PET-OMAD-S (machine-learned potential) predicts that In4GaAlP6 (Cm) has a cell volume V of 566.2 Å³ and a number of formula units Z of 2.